| Formula | Symmetry | Functional | Result |
|---|---|---|---|
| BaCa₂Se₂S | Imm2 | evGW@r2SCAN | calculated band gap 4.11 eV |
| Pb₅Ti₆SnO₁₈ | P4mm | r2SCAN+rVV10 | energy above competing phases 20 meV/atom |
| V3Au | Cmmm | r2SCAN with spin–orbit coupling | magnetic anisotropy constant 0.84 MJ/m³; magnetic anisotropy energy 0.15 meV per magnetic atom |
| SrLaOs₂Ir₂Si₄ | P4̄m2 | r²SCAN | net moment 0.00 μB per atom |